Simulation summary

| compound | symmetry | theory | result |
|---|---|---|---|
| RbKMg2F6 | P4/mmm | PBE0 | unit cell volume (10 atoms) 132.1 Å³ |
| Na2SrOsO6 | P2_1/c | r2SCAN | cell volume 269.4 Å³; number of atoms in the cell 20 |
| Be5C2H2 | P6_3mc | r2SCAN | cell volume 137.9 Å³; number of atoms in the cell 18 |
| SrCoIn4 | Pmma | r2SCAN | unit cell volume (12 atoms) 282.0 Å³ |
| Sr3Au4Ga4 | Immm | r2SCAN | unit-cell volume (Z = 2) 524.3 Å³; volume per atom 23.83 Å³ |
| Cs2NiO2 | I4/mmm | MACE-MPA-0 (machine-learned potential) | unit cell volume 275.0 Å³; number of atoms in the cell 10 |
| MoSeO4 | P2/m | PBEsol | cell volume 68.80 Å³; number of formula units Z 1 |
| CoTe6O13 | P-1 | r²SCAN+U | volume of the unit cell 575.6 Å³; number of formula units Z 2; volume per atom 14.39 Å³ |
| CuAu-ordered InGaP2 | P-4m2 | PW91 | unit cell volume 94.54 Å³; number of atoms in the cell 4 |
| BiSbS2F2 | Pmn21 | optB88-vdW | cell volume V 226.3 Å³; number of atoms in the cell 12 |
| Nb4VC2N3 | P-6m2 | HSEsol | unit cell volume 103.1 Å³; number of formula units Z 1 |
| Y3Sc | P6_3/mmc | r2SCAN | conventional cell volume 251.4 Å³; number of atoms in the cell 8 |
| InGaS2 | P-6m2 | PBE+D3(BJ) | conventional cell volume 191.0 Å³; number of formula units Z 2; volume per atom 23.88 Å³ |
| Sn2MoO7 | P2_1/c | r²SCAN+rVV10 | cell volume (Z = 4) 480.8 Å³ |
| BaPtSn3 | I4mm | r²SCAN+rVV10 | conventional cell volume 267.2 Å³; number of atoms in the cell 10 |
| Y2Fe6Co9Al2 | R-3m | r2SCAN | cell volume (hexagonal axes, 57 atoms) 759.2 Å³ |